Simulation summary

We ran optB88-vdW on Al3Ru4Nb (I4/mmm) and found that its density of states within about 0.4 eV of the Fermi level is 0.532 states/eV per atom. We ran HSE06 on Hf3ZrSe5Te3 (P3m1) and found that its density of states within about 0.4 eV of the Fermi level is 0.161 states/eV per atom. When Co5Ga6 (Immm) (+2% uniaxial strain along [100]) is calculated with MS-PBEl (remark: doubtful: the average over energy may be far from the value at the Fermi level itself, and can even change the other way), the density of states within about 0.4 eV of the Fermi level is 0.453 states/eV per atom. When Pd2CoFe2Ni2 (Pm) is calculated with LDA, the density of states within about 0.4 eV of the Fermi level is 1.175 states/eV per atom, the spin polarisation near the Fermi level is -54.93 % and the largest spin moment on one atom is 2.704 μB. We ran GFN1-xTB (tight binding) on 1T-NbSe2 and found that its density of states within about 0.4 eV of the Fermi level is 1.038 states/eV per atom. We ran r2SCAN on neutral antisite Nb on the Al sublattice (Nb_Al) in AlNbHf2 (P4/mmm) (32-atom simulation cell) and found that its density of states within about 0.4 eV of the Fermi level is 0.953 states/eV per atom. We ran vdW-DF-cx on Al3NiCo2 (P4/mmm) and found that its density of states within about 0.4 eV of the Fermi level is 0.546 states/eV per atom. When Ru3WSi2 (P4/mmm) is calculated with WC, the density of states within about 0.4 eV of the Fermi level is 0.425 states/eV per atom. When AlGaInSb3 (Pm) is calculated with MVS, the density of states within about 0.4 eV of the Fermi level is 0.401 states/eV per atom. When SnIr6Sc5 (C2/m) is calculated with rev-vdW-DF2, the density of states within about 0.4 eV of the Fermi level is 0.331 states/eV per atom. We ran r2SCAN on a neutral vacancy on the Cu sublattice (V_Cu) (site 2 of 3) in Cu2O3 (Cmmm) (30-atom simulation cell) and found that its density of states within about 0.4 eV of the Fermi level is 0.372 states/eV per atom, its spin polarisation near the Fermi level is -8.58 %, its net spin moment of the cell is 9.07 μB and its largest spin moment on one atom is 0.726 μB. We ran HSE06 on Sn3Ga2Cd2 (P-1) (P-1 ordering, 50% unlike pairs) and found that its density of states within about 0.4 eV of the Fermi level is 0.376 states/eV per atom. We ran PBEsol on a neutral vacancy on the N sublattice (V_N) in MoTiN (P4/nmm) (24-atom simulation cell) and found that its density of states within about 0.4 eV of the Fermi level is 0.545 states/eV per atom. When tetragonal FeZr2 is calculated with PBEsol, the density of states within about 0.4 eV of the Fermi level is 1.089 states/eV per atom and the highest zone-centre vibration of the computed cell is 255.0 cm⁻¹. When neutral interstitial Ag (Ag_i) in AgPdRb2F6 (I4/mmm) (30-atom simulation cell) is calculated with r2SCAN, the density of states within about 0.4 eV of the Fermi level is 0.201 states/eV per atom. When VSe (Pnma) is calculated with HSE06, the density of states within about 0.4 eV of the Fermi level is 0.447 states/eV per atom. We ran HSE06 on Au incorporated on the Zn sublattice (Au_Zn) (next to 4 Ca and 4 Sr) in Zn2Ca3Sr (P4mm) (site fraction 1/8) and found that its density of states within about 0.4 eV of the Fermi level is 0.696 states/eV per atom. When CrWSi4C6 (P3m1) ((0001) in-plane biaxial strain of +2.4%) is calculated with HSE06, the density of states within about 0.4 eV of the Fermi level is 0.127 states/eV per atom, the spin polarisation near the Fermi level is 18.72 % and the largest spin moment on one atom is 2.408 μB. When Zn6CoRu (Pmm2) is calculated with HSE06, the density of states within about 0.4 eV of the Fermi level is 0.323 states/eV per atom. When Ge2Si3C3 (Amm2) is calculated with WC, the density of states within about 0.4 eV of the Fermi level is 0.118 states/eV per atom. When a neutral vacancy on the Nb sublattice (V_Nb) (14-fold site) in GaRu4Nb3 (R-3m) (32-atom simulation cell) is calculated with PBEsol, the density of states within about 0.4 eV of the Fermi level is 0.564 states/eV per atom. We ran r2SCAN on a neutral vacancy on the Au sublattice (V_Au) (site 4 of 7) in BiIn3Au12 (Amm2) (32-atom simulation cell) and found that its density of states within about 0.4 eV of the Fermi level is 0.283 states/eV per atom. We ran r2SCAN on neutral antisite Rh on the Ga sublattice (Rh_Ga) in GaPdRh (I4mm) (27-atom simulation cell) and found that its density of states within about 0.4 eV of the Fermi level is 0.738 states/eV per atom. We ran PBEsol on Pt4Pd4Bi (I4/mmm) and found that its density of states within about 0.4 eV of the Fermi level is 1.013 states/eV per atom.